First-principles data

[DFT-PBE] NbAs2 (space group I4/mmm): cell volume (6 atoms) = 102.5 Å³
[DFT-PBE] orthorhombic TlCoSb (space group Pna21): volume of the unit cell (Z = 8) = 523.9 Å³
[PET-OMAD-S (machine-learned potential)] tetragonal Ta2MoSi2 (space group P4/mbm): conventional cell volume (Z = 2) = 150.0 Å³
[DFT-PBEsol] monoclinic Sc2InY2N5 (space group C2/m): unit cell volume (20 atoms) = 254.6 Å³, volume per atom = 12.73 Å³
[BEEF-vdW] trigonal ScAlWO6 (space group P-31c): conventional cell volume (18 atoms) = 200.1 Å³, volume per atom = 11.12 Å³
[PET-OMat-S (machine-learned potential)] orthorhombic TiVGe2 (space group Pmmm): unit cell volume (Z = 1) = 61.51 Å³, volume per atom = 15.38 Å³
[DFT (LDA)] tetragonal BaZnAsF (space group P4/nmm): unit cell volume (Z = 2) = 160.5 Å³
[DFT (r2SCAN)] tetragonal ThInTe (space group P4/nmm): volume of the unit cell = 178.8 Å³, number of atoms in the cell = 6
[optB88-vdW] trigonal W2SSe3 (space group P3m1): cell volume V (6 atoms) = 124.2 Å³
[DFT (r2SCAN)] Mg2CdTeO6 (space group R3): unit cell volume (hexagonal axes, 30 atoms) = 343.8 Å³
[SCAN] cubic RbCaBr3: volume of the unit cell (5 atoms) = 181.9 Å³
[SevenNet-l3i5 (machine-learned potential)] In2GaAlAs4 (space group R3m): cell volume (hexagonal axes) = 640.2 Å³, number of formula units Z = 3
[DFT-PBEsol] orthorhombic PdTeS (space group Pca21): cell volume = 255.4 Å³, number of formula units Z = 4, volume per atom = 21.28 Å³
[DFT-PBEsol] tetragonal Au5AgSi (space group P4/mmm): volume of the conventional unit cell = 119.7 Å³, number of formula units Z = 1, volume per atom = 17.11 Å³
[PET-OMAD-S (machine-learned potential)] GaVO4 (space group Cmcm): unit cell volume (24 atoms) = 276.0 Å³, volume per atom = 11.50 Å³
[DFT (r2SCAN)] rhombohedral Mo3Rh2Cu3 (space group R32): unit cell volume (hexagonal axes, 24 atoms) = 332.8 Å³, volume per atom = 13.87 Å³
[DFT-PBE] monoclinic RbGaS2 (space group C2/c): cell volume V = 489.5 Å³, number of formula units Z = 4, volume per atom = 30.59 Å³
[DFT (r2SCAN)] LaGe5 (space group Immm): unit-cell volume = 254.4 Å³, number of atoms in the cell = 12
[DFT-PBEsol] orthorhombic TiWMoCo5 (space group Amm2): volume of the conventional unit cell = 190.5 Å³, number of atoms in the cell = 16
[DFT-PBEsol] Au4Ag2Li2Cd (space group C2/m): cell volume = 296.0 Å³, number of formula units Z = 2
[DFT (r2SCAN)] rhombohedral Ba3NiO4 (space group R-3c): unit cell volume (hexagonal axes, 48 atoms) = 884.6 Å³
[DFT (r2SCAN)] cubic Ti2MoTc (space group Fm-3m): conventional cell volume (Z = 4) = 242.9 Å³
[optB88-vdW] ZrSnSSe3 (space group Cm): unit cell volume = 311.1 Å³, number of formula units Z = 2
[DFT-PBEsol] triclinic NbWRuNi (space group P-1): cell volume (Z = 1) = 56.49 Å³
[r²SCAN+U] monoclinic TaWO5 (space group P21/m): unit cell volume = 192.1 Å³, number of formula units Z = 2, volume per atom = 13.72 Å³
[GFN1-xTB (tight binding)] orthorhombic W2S3Se (space group Pmm2) (remark: doubtful: it relaxed to a cell whose proportions differ from the given one's by over 8%): unit cell volume = 209.5 Å³, number of formula units Z = 2
[DFT-PBEsol] cubic HfPdNiGa (space group F-43m): volume of the unit cell = 237.2 Å³, number of formula units Z = 4
[DFT (r2SCAN)] monoclinic Cu2O(SeO3) (space group C2/m): volume of the unit cell (Z = 4) = 371.6 Å³
[MACE-MPA-0 (machine-learned potential)] trigonal MnCoNi (space group P3m1): unit-cell volume = 34.26 Å³, number of atoms in the cell = 3, volume per atom = 11.42 Å³
[DFT (r2SCAN)] rhombohedral C7N (space group R-3m): unit cell volume (hexagonal axes, 48 atoms) = 429.1 Å³
[r²SCAN+rVV10] tetragonal Ra2HfS4 (space group I4/mmm): unit cell volume (Z = 2) = 397.3 Å³
[DFT-PBEsol] orthorhombic LuScCu2O2SeS (space group Imm2): unit cell volume = 458.0 Å³, number of formula units Z = 4